Simulation summary

Q: What does r2SCAN+U give for BiNiSbO6 in P42nm?
A: The modulus of elasticity in shear is 82.5 GPa, the elastic modulus (E) is 214 GPa, the Poisson ratio (ν) is 0.30, the mass per unit volume is 7.54 g/cm³, the bulk modulus B is 171 GPa and the universal anisotropic index is 1.6.

Task: estimate the r2SCAN+U result for orthorhombic Ru₂CoO₆ in Cmmm.
Answer: modulus of elasticity in shear 92.3 GPa, elastic modulus (E) 243 GPa, Poisson ratio (ν) 0.31, mass per unit volume 6.33 g/cm³, bulk modulus B 214 GPa and universal anisotropic index 2.0

Q: What does r²SCAN give for tetragonal FeTa₂B₂ in P4/mbm?
A: The modulus of elasticity in shear is 182 GPa, the elastic modulus (E) is 448 GPa, the Poisson ratio (ν) is 0.23, the mass per unit volume is 13 g/cm³, the bulk modulus B is 272 GPa and the universal anisotropic index is 0.44.

Task: estimate the r²SCAN result for Nb2Ru in P-3m1.
Answer: modulus of elasticity in shear 94.6 GPa, elastic modulus (E) 249 GPa, Poisson ratio (ν) 0.32, mass per unit volume 9.71 g/cm³, bulk modulus B 228 GPa and universal anisotropic index 0.64

Q: What does r²SCAN give for tetragonal CdGeN₂ in I4̄2d?
A: The modulus of elasticity in shear is 74 GPa and the elastic modulus (E) is 193 GPa.

Q: What does r²SCAN give for Pt2ZnGa3 in Pmc21?
A: The modulus of elasticity in shear is 49.3 GPa, the elastic modulus (E) is 132 GPa, the Poisson ratio (ν) is 0.34, the mass per unit volume is 11.9 g/cm³, the bulk modulus B is 131 GPa and the universal anisotropic index is 1.6.

Task: estimate the r²SCAN result for monoclinic Sr₃₂O₃₁ in P2/m.
Answer: modulus of elasticity in shear 53 GPa and elastic modulus (E) 133 GPa

Task: estimate the r²SCAN result for Y2GaSnGe in Pmmn.
Answer: modulus of elasticity in shear 37.3 GPa, elastic modulus (E) 95.7 GPa, Poisson ratio (ν) 0.28, mass per unit volume 6.27 g/cm³, bulk modulus B 72.5 GPa and universal anisotropic index 1.1